Simulation summary

Crystal, Space group, Method, Result
La₃LuO₆, P3m1, GGA-PBEsol, volume of the conventional unit cell 151.1 Å³; number of atoms in the cell 10
Rb2MgIBr3, C2/m, PET-OMAD-S (machine-learned potential), volume of the conventional unit cell 511.9 Å³; number of atoms in the cell 14; volume per atom 36.56 Å³
Na₂Ta₂P₃Cl₃, Amm2, GGA-PBEsol, volume of the conventional unit cell (Z = 2) 403.9 Å³
MgZrAs₂Se₆, C2/m, r²SCAN+rVV10, volume of the conventional unit cell (Z = 4) 954.0 Å³
VGa₂, P6₂22, r²SCAN, volume of the conventional unit cell (9 atoms) 133.4 Å³
Zn₄PbGeO₈, F4̄3m, r²SCAN, volume of the conventional unit cell (Z = 4) 631.2 Å³
CaPd₆Al₄, P6̄m2, r²SCAN, volume of the conventional unit cell 177.9 Å³; number of formula units Z 1; volume per atom 16.17 Å³
HfPt₂Cu, I4/mmm, GGA-PBEsol, volume of the conventional unit cell 121.6 Å³; number of atoms in the cell 8; volume per atom 15.20 Å³
SeBr₃, Cm, PET-OMat-S+D3(BJ) (machine-learned potential), volume of the conventional unit cell (16 atoms) 502.1 Å³
Ge₂BiGaS₅, P3m1, r²SCAN+rVV10, volume of the conventional unit cell (Z = 1) 201.5 Å³
KLaSSe, R3m, PET-OMat-S (machine-learned potential), volume of the conventional unit cell (hexagonal axes) 373.7 Å³; number of formula units Z 3; volume per atom 31.14 Å³
C16 NiZr₂, -, SevenNet-l3i5 (machine-learned potential), volume of the conventional unit cell (12 atoms) 222.4 Å³; volume per atom 18.53 Å³
Ag₃CoCl₈, P3̄, r²SCAN+U, volume of the conventional unit cell 292.6 Å³; number of formula units Z 1; volume per atom 24.38 Å³
ordered Mg₀.₅Cd₀.₅S, I4̄2d, HSE, volume of the conventional unit cell (16 atoms) 383.8 Å³
CsKFeGeTe₄, I222, GGA-PBEsol, volume of the conventional unit cell (16 atoms) 537.5 Å³
crednerite CuMnO₂, -, r²SCAN, volume of the conventional unit cell (Z = 2) 91.60 Å³
VPt₂Pd₆, Fmmm, r²SCAN, volume of the conventional unit cell 529.2 Å³; number of atoms in the cell 36
HgCd7S6Se2, P3m1, PBEsol+D3(BJ), volume of the conventional unit cell 393.5 Å³; number of formula units Z 1
NaBrF₂, C2/m, r²SCAN, volume of the conventional unit cell (8 atoms) 137.6 Å³
InGaAl₂N₄, I4̄, GGA-PBE, volume of the conventional unit cell 193.7 Å³; number of formula units Z 2
Cd₃HgZn₂S₆, P3m1, Stillinger-Weber (force field), volume of the conventional unit cell 276.5 Å³; number of formula units Z 1
PdAu₂, Cmcm, EAM (force field), volume of the conventional unit cell 194.5 Å³; number of atoms in the cell 12
RbY21Co14Si14Cl14, P-3, r²SCAN+rVV10, volume of the conventional unit cell (Z = 1) 1487 Å³
Pt₂Pb₃, P3̄m1, AM05, volume of the conventional unit cell (Z = 1) 118.8 Å³; volume per atom 23.77 Å³